| Compound | Space group | Functional | Remark | Result |
|---|---|---|---|---|
| IrSi3P3 | Cmc21 | DFT (r2SCAN) | - | volume of the conventional unit cell 470.7 Å³; number of atoms in the cell 28; volume per atom 16.81 Å³ |
| indium aluminum phosphide (InAl4P5) | Cm | MS-B86bl | - | volume of the conventional unit cell (20 atoms) 435.8 Å³ |
| CsWOF5 | P1 | HSE06+D3 | - | conventional cell volume 145.0 Å³; number of atoms in the cell 8 |
| niobium vanadium oxide (NbVO5) | P21/m | DFT (PBEsol) | - | unit cell volume 181.4 Å³; number of atoms in the cell 14 |
| α-CoI2 | P-3m1 | vdW-DF2 | - | cell volume (Z = 1) 103.1 Å³ |
| Rh-Cu compound Rh3Cu2 | R-3m | DFT (PBEsol) | - | unit cell volume (hexagonal axes) 192.2 Å³; number of formula units Z 3 |
| InGeGaTe3 | I4mm | SCAN+rVV10 | - | volume of the unit cell (12 atoms) 327.6 Å³ |
| ScZrTi2Sb2 | I4mm | MACE-MPA-0 (machine-learned potential) | - | conventional cell volume (12 atoms) 248.5 Å³ |
| Al16P8I13Br11 | P1 | PBE0 | - | conventional cell volume 1489 Å³; number of formula units Z 1; volume per atom 31.03 Å³ |
| plutonium germanide (PuGe3) | Pm-3m | DFT (r2SCAN) | not the ground state | conventional cell volume (Z = 1) 76.96 Å³; volume per atom 19.24 Å³ |
| ScAsS3Se | P1 | SevenNet-l3i5 (machine-learned potential) | - | unit cell volume (6 atoms) 151.9 Å³; volume per atom 25.32 Å³ |
| SbBiNAs | R3m | PBE+D3(BJ) | - | volume of the conventional unit cell (hexagonal axes) 255.2 Å³; number of formula units Z 3 |
| GaAl6Sb4As3 | R3m | DFT (PBEsol) | - | cell volume V (hexagonal axes, Z = 3) 1109 Å³ |
| Mn3Sb(PO4)4 | Cm | r²SCAN+U | - | cell volume V 1168 Å³; number of atoms in the cell 96; volume per atom 12.17 Å³ |
| Co-Pt-Cu compound CoPt2Cu | R-3m | EAM (force field) | - | volume of the conventional unit cell (hexagonal axes, 12 atoms) 154.5 Å³ |
| zirconium zinc oxide (Zr3ZnO) | Cmcm | DFT (r2SCAN) | - | volume of the conventional unit cell 338.8 Å³; number of atoms in the cell 20 |
| Fr5I2Cl3 | C2/m | r²SCAN+rVV10 | - | volume of the conventional unit cell 1013 Å³; number of formula units Z 2; volume per atom 50.65 Å³ |
| magnesium cadmium beryllium selenide (MgCdBe2Se4) | P3m1 | r²SCAN+D3(BJ) | - | conventional cell volume 174.0 Å³; number of formula units Z 1 |
| ZnNiP2O7 | P21/c | r²SCAN+U | - | unit-cell volume (Z = 4) 475.6 Å³ |
| Co2NiGe | Fm-3m | DFT (PBEsol) | - | unit cell volume (16 atoms) 176.1 Å³ |
| yttrium scandium aluminum oxide (YScAl2O6) | Imm2 | DFT (r2SCAN) | - | unit cell volume (Z = 2) 196.2 Å³ |
| indium gallium phosphide (In3GaP4) | R3m | DFT (PBEsol) | - | cell volume (hexagonal axes) 577.5 Å³; number of formula units Z 3 |
| divanadium pentoxide (V2O5) | Cmmm | DFT (PBE) | - | unit cell volume (Z = 2) 163.2 Å³ |
| Nb4S5Se3 | P3m1 | GFN1-xTB (tight binding) | - | cell volume 197.9 Å³; number of formula units Z 1; volume per atom 16.49 Å³ |
| Mo-Ti compound Mo3Ti | Pm-3n | DFT (PBE) | - | unit cell volume 128.0 Å³; number of atoms in the cell 8 |
| KNaYScTe4 | P2/m | PET-MAD-S 1.6+D3(BJ) (machine-learned potential) | - | volume of the unit cell 253.5 Å³; number of atoms in the cell 8 |
| zinc palladium oxide (Zn2Pd3O8) | C2/m | DFT (r2SCAN) | - | cell volume V (Z = 2) 292.2 Å³ |
| Ti-Ta compound Ti2Ta | Cmcm | DFT (r2SCAN) | - | volume of the unit cell (12 atoms) 210.8 Å³ |
| magnesium zinc telluride (MgZn4Te5) | I-4 | DFT (r2SCAN) | - | cell volume V 591.5 Å³; number of formula units Z 2 |
| rock-salt rubidium fluoride | Fm-3m | DFT (PBE) | - | volume of the unit cell 189.4 Å³; number of atoms in the cell 8 |
| LiAg2AsBr6 | R3 | r²SCAN+rVV10 | - | unit cell volume (hexagonal axes, 30 atoms) 791.1 Å³; volume per atom 26.37 Å³ |
| palladium (Pd) | - | DFT (r2SCAN) | - | unit cell volume (4 atoms) 59.71 Å³; volume per atom 14.93 Å³ |